Computed values

| Formula | Symmetry | Case | Method | Result |
|---|---|---|---|---|
| Ba₃Sr₃Sb₂N₂ | P6₃/mmc, No. 194 | C at the N position (CN) | r²SCAN+rVV10 with HSE06 band edges | zero-phonon line (ZPL) for hole capture at q = -1 0.84 eV; E_rel (h⁺ capture at q = -1) 0.32 eV; mean phonon energy of the q → q + 1 hole-capture transition with q = -1 26 meV; lower limit on the Huang–Rhys factor for hole capture by a center of charge -1 12.0; classical barrier for nonradiative hole capture in charge state -1 0.22 eV; free-to-bound emission peak (radiative hole capture, initial q = -1) 0.52 eV |
| epsilon-gallium(II) selenide | - | H interstitial (Hᵢ) | r²SCAN+rVV10 with HSE06 band edges | zero-phonon line (ZPL) for hole capture at q = 0 1.07 eV; E_rel (h⁺ capture at q = 0) 1.49 eV |
| lanthanum metaborate (LaB₃O₆) | C2/c, No. 15 | Ge at the B position (GeB), site 8f at 0.23 0.43 0.08 | r²SCAN with HSE06 band edges | zero-phonon line (ZPL) for hole capture at q = -3 5.93 eV; E_rel (h⁺ capture at q = -3) 1.49 eV; mean phonon energy of the q → q + 1 hole-capture transition with q = -3 66 meV; classical barrier for nonradiative hole capture in charge state -3 3.32 eV; free-to-bound emission peak (radiative hole capture, initial q = -3) 4.44 eV; luminescence band width at 300 K for capture of a hole by the defect with charge -3 0.80 eV |
| RbTmO₂ | R3̄m, No. 166 | vanadium at the Tm position | r²SCAN with HSE06 band edges | zero-phonon line (ZPL) for hole capture at q = 0 2.86 eV; E_rel (h⁺ capture at q = 0) 1.05 eV; mean phonon energy of the q → q + 1 hole-capture transition with q = 0 55 meV; lower limit on the Huang–Rhys factor for hole capture by a center of charge 0 18.9; classical barrier for nonradiative hole capture in charge state 0 0.78 eV; free-to-bound emission peak (radiative hole capture, initial q = 0) 1.81 eV |